Calculated properties

[rVV10] NbTe5 in Cmcm, #63, neutral interstitial Nb, Nb-rich limit, 36-atom supercell: formation energy = 0.14 eV